DFT results

Calculations on the 57Fe Mössbauer parameters of C19H14FeNO3Re in P-1, No. 2 with r²SCAN+rVV10 yield an isomer shift against α-iron (Fe) of 0.39 mm/s, a quadrupole splitting (Fe) of 1.83 mm/s, a field gradient Vzz (Fe) of 10.9 ×10²¹ V/m² and a field gradient's asymmetry (Fe) of 0.12.
Calculations on FeTiF6 in P-1, No. 2 with r²SCAN+U yield an elastic constant (C24) of -20.9 GPa, an elastic constant (C25) of 5.7 GPa, an elastic constant (C26) of 3.6 GPa, an elastic constant (C34) of -0.3 GPa, an elastic constant (C35) of 0.4 GPa and an elastic constant (C36) of -1.0 GPa.
With HSE, we obtain for Cs2CaPuCl6 in Fm-3m a computed band gap of 1.6 eV.
With LDA, we obtain for MgCd4ZnS6 in P3m1, No. 156 (remark: doubtful: it includes the strain energy of another functional's geometry) a formation energy of -0.8 eV/atom.
Calculations on Hf2Pd3 in C2/m with r²SCAN yield a states at Fermi level with spin-orbit coupling of 0.44 per eV per atom.
Calculations on C10H8N2O4 in P2_1, No. 4 with r²SCAN+rVV10 yield an electrons per atom (filled shells, C 2p) of 2.7, a band centre from the valence band top (filled shells, C 2p) of -4.53 eV, an electrons per atom (filled shells, H 1s) of 0.7, a band centre from the valence band top (filled shells, H 1s) of -5.06 eV, an electrons per atom (filled shells, O 2p) of 4.5 and a band centre from the valence band top (filled shells, O 2p) of -2.98 eV.
With r²SCAN with HSE06 band edges, we obtain for a film of Ta2AlC on AlGaN2(0001) (remark: this method failed its lab check) an electron barrier of 2.18 eV and a hole barrier of 2.00 eV.
With r²SCAN, we obtain for cuprostibite (Cu2Sb) a field gradient Vzz (Sb) of -8.17 ×10²¹ V/m², a field gradient's asymmetry (Sb) of 0.00, a quadrupole coupling size (Sb) of 107 MHz and a highest NQR line (Sb) of 32.2 MHz.
Calculations on Mg2SiTe2Se2 in Fmm2 with SevenNet-0 (machine-learned potential) (remark: doubtful: it relaxed to a cell whose proportions differ from the given one's by over 8%) yield a formation energy of -0.7 eV/atom.
Calculations on SrHfAs2 in R-3m, No. 166 with r²SCAN yield a shear modulus of 50.7 GPa, a Young's modulus of 124 GPa, a Poisson ratio of 0.22, a density of 7.01 g/cm³, a hydrostatic bulk modulus of 74.3 GPa and a universal anisotropy index of 0.70.
Calculations on Nb2VRh5 in Pbam, No. 55 with r²SCAN yield a net magnetic moment of 0.0 μB/atom.
With r²SCAN, we obtain for TiPdGe in P-62m, No. 189 a permittivity at 633 nm (ε1) of 3.1 and a permittivity at 633 nm (ε2) of 18.
With r²SCAN, we obtain for HfTi2NiRh2Al3 in Amm2 a colour CIELAB (L*) of 78, a colour CIELAB (a*) of 1, a colour CIELAB (b*) of 0.00 and a colour CIELAB (C*) of 1.
Calculations on the (100) surface of LaMnSi in P4/nmm (6.0 Å film) with GGA-PBEsol yield a surface energy of 1.4 J/m2.
Calculations on CsRbRu2S4 in Cm, No. 8 with r²SCAN+rVV10 shifted to the HSE06 gap yield a computed onset above band gap of 0.20 eV, an onset of direct absorption at 10 per μm of 1.24 eV and an efficiency of an ideal solar cell 0.5 μm thick by direct absorption of 26.0 %.
Calculations on WFe22B6 in F-43m, No. 216 with r²SCAN yield a formation energy of -0.1 eV/atom.
With r²SCAN, we obtain for AgCo4Se8 in F-43m, No. 216 an electrons per atom (filled shells, Ag 4d) of 9.6, a band centre from the Fermi level (filled shells, Ag 4d) of -4.69 eV, an electrons per atom (filled shells, Co 3d) of 7.7, a band centre from the Fermi level (filled shells, Co 3d) of -1.63 eV, an electrons per atom (filled shells, Se 4p) of 4.4 and a band centre from the Fermi level (filled shells, Se 4p) of -3.44 eV.
Calculations on Cs3TbEr2S6 in C2/m, No. 12 with r²SCAN+rVV10 (remark: 4f levels left out) yield an energy above hull of 3 meV/atom and a density of 5.31 g/cm³.
Calculations on C11H9Br3Cu2N2O2 in P-1, No. 2 with r²SCAN+rVV10 yield a mean Bader charge (N) of -1.32 e, a mean Bader charge (H) of 0.16 e, a mean Bader charge (Cu) of 0.98 e, a mean Bader charge (C) of 0.29 e, a mean Bader charge (O) of -1.14 e and a mean Bader charge (Br) of -0.54 e.
Calculations on VNiPt2 in I4/mmm, No. 139 (double counting: fixed, kelvin: 600) with PBEsol+DMFT at 600 K with a fixed double counting, paramagnetic yield a paramagnet's gap by DMFT of 0.0 eV, a mass enhancement by DMFT of 1.40, an electronic heat capacity coefficient γ by DMFT, per formula unit of 9.3 mJ/(mol K²), a paramagnet's largest lasting local moment along one axis by DMFT of 0.40 μB and a largest instantaneous local moment along one axis by DMFT of 1.90 μB.
Calculations on TlDyS2 in R-3m, No. 166 (at 300 kelvin) with r²SCAN+rVV10 yield a median free path (heat carriers) of 12 nm, a median speed (heat carriers) of 1.9 km/s and a median lifetime (heat carriers) of 6.4 ps.
Calculations on CoFe3N4 in Pc, No. 7 with MACE-MPA-0 (machine-learned potential) (remark: without LO-TO splitting) yield a highest zone-center phonon frequency of 337 cm-1.
Calculations on ZnGa2Al4 in P2_1/m, No. 11 with r²SCAN yield an electrons per atom (filled shells, Al 3p) of 2.1 and a band centre from the Fermi level (filled shells, Al 3p) of -4.43 eV.
With r²SCAN with HSE06 band edges, we obtain for a missing O atom in BaAlNbO5 in C2/c, No. 15 (at (0.2, 0.43, 0.9), Wyckoff 8f) (remark: further charges may be stable) a transition level above valence band (+2/+1) of 3.71 eV and a transition level below conduction band (+2/+1) of 0.78 eV.